crystal	symmetry	method	result
Fe6Ga	R-3m	PBEsol	cell volume V (hexagonal axes, Z = 3) 235.6 Å³
AuInSSe	P3m1	PBE+D3(BJ)	cell volume 104.2 Å³; number of formula units Z 1; volume per atom 26.04 Å³
CuSe3Br	Pmna	PBEsol, at 300 K with vibrations, on the crystal relaxed again in that	unit-cell volume 503.4 Å³; number of formula units Z 4; volume per atom 25.17 Å³
Cu3FeGa2Rh2O9	P-6m2	r2SCAN+U	unit-cell volume 192.3 Å³; number of formula units Z 1
InGa3Al2P6	P-4m2	PBEsol	unit cell volume (12 atoms) 252.6 Å³
BaCaSi	P4/nmm	r2SCAN	cell volume 202.6 Å³; number of formula units Z 2
Na2ZrO3	C2/m	r2SCAN	unit cell volume (24 atoms) 297.8 Å³; volume per atom 12.41 Å³
ZnCdTe2	P-4m2	PET-OMat-S+D3(BJ) (machine-learned potential)	volume of the conventional unit cell 125.2 Å³; number of formula units Z 1
YLuAl2O6	P-3m1	PBE	cell volume V 118.1 Å³; number of atoms in the cell 10
TaP	I4_1md	r2SCAN	unit-cell volume 126.1 Å³; number of formula units Z 4
AuIn2	Fm-3m	LAK	unit cell volume 305.2 Å³; number of formula units Z 4
TaNbSe3Te	P3m1	r2SCAN+rVV10	conventional cell volume 142.2 Å³; number of formula units Z 1; volume per atom 23.70 Å³
MgAg2SnTeSe3	Cm	PBEsol	volume of the unit cell (16 atoms) 450.1 Å³
Na2CdSiSeS3	Cm	HSE06	unit-cell volume 350.2 Å³; number of atoms in the cell 16
YbNp(PO4)2	C2	r2SCAN	unit cell volume 298.1 Å³; number of atoms in the cell 24
BiSb5Se3Te6	Cm	rVV10	unit cell volume 974.6 Å³; number of atoms in the cell 30